Calculated properties

When a sheet of SSeSi (bilayer, 180° twist, Se on top of Se) is calculated with PBE+D3(BJ), the bilayer E_bind per unit area is 0.346 J/m2. We ran PET-OMat-S+D3(BJ) (machine-learned potential) on a sheet of InSbSe2Te (2L, θ = 180°, Te atop Se) and found that its bilayer E_bind per unit area is 0.245 J/m2. When a sheet of BiSbSe2Te (bilayer, parallel stacking, Se over Bi) is calculated with rVV10, the bilayer E_bind per unit area is 0.353 J/m2. When a sheet of gallium selenide GaSe (2L, θ = 180°, Se-over-hollow registry) is calculated with r2SCAN+D3(BJ), the bilayer E_bind per unit area is 0.251 J/m2. We ran PET-MAD-S 1.6+D3(BJ) (machine-learned potential) on a sheet of ordered In0.5Ga0.5S0.5Se0.5 (bilayer, parallel stacking, S over Se) and found that its bilayer E_bind per unit area is 0.166 J/m2. We ran LDA on a sheet of tin sulfide SnS2 (2L, θ = 180°, S atop Sn) and found that its bilayer E_bind per unit area is 0.219 J/m2. We ran SevenNet-l3i5+D3(BJ) (machine-learned potential) on a sheet of BiSbSe3 (bilayer, 180° twist, Se on top of Se) and found that its bilayer E_bind per unit area is 0.201 J/m2. We ran LDA on a sheet of tungsten selenide WSe2 (bilayer, parallel stacking, Se over W) and found that its bilayer E_bind per unit area is 0.200 J/m2. When a sheet of molybdenum telluride MoTe2 (bilayer, 180° twist, Te on top of Te) is calculated with LDA, the bilayer E_bind per unit area is 0.086 J/m2. We ran PBE+D3 on a sheet of gallium telluride GaTe (2L, θ = 180°, Te-over-hollow registry) and found that its bilayer E_bind per unit area is 0.261 J/m2. When a sheet of WSTe (two layers, turned 180°, S over Te) is calculated with LDA, the bilayer E_bind per unit area is 0.097 J/m2. We ran LDA on a sheet of platinum selenide PtSe2 (bilayer, parallel stacking, Se over Pt) and found that its bilayer E_bind per unit area is 0.204 J/m2. We ran MACE-MPA-0+D3(BJ) (machine-learned potential) on a sheet of Bi2SeTe2 (two layers, parallel, Te over Se) and found that its bilayer E_bind per unit area is 0.447 J/m2. When a sheet of ordered In0.5Ga0.5Se (2L, θ = 180°, Se-over-hollow registry) is calculated with PET-MAD-S 1.6+D3(BJ) (machine-learned potential), the bilayer E_bind per unit area is 0.281 J/m2. When a sheet of indium sulfide InS (bilayer, 180° twist, S on top of S) is calculated with revPBE+D3(BJ), the bilayer E_bind per unit area is 0.269 J/m2. When a sheet of ILuPTl (bilayer, parallel stacking, Tl over I) is calculated with rev-vdW-DF2, the bilayer E_bind per unit area is 0.148 J/m2. When a sheet of bismuth telluride Bi2Te3 (bilayer, 180° twist, Te on top of Te) is calculated with PBE+D3(BJ), the bilayer E_bind per unit area is 0.223 J/m2. We ran PBE+D3(BJ) on a sheet of ordered In0.5Ga0.5S (bilayer, 180° twist, S on top of S) and found that its bilayer E_bind per unit area is 0.185 J/m2. When a sheet of molybdenum sulfide MoS2 (2L, θ = 180°, S atop Mo) is calculated with LDA, the bilayer E_bind per unit area is 0.287 J/m2. We ran PBEsol+D3(BJ) on a sheet of calcium chloride CaCl2 (bilayer, 0° twist, Cl over deeper-lying Cl) and found that its bilayer E_bind per unit area is 0.250 J/m2. We ran LDA on a sheet of BiSbSnTe4 (bilayer, parallel stacking, Te over Bi) and found that its bilayer E_bind per unit area is 0.279 J/m2.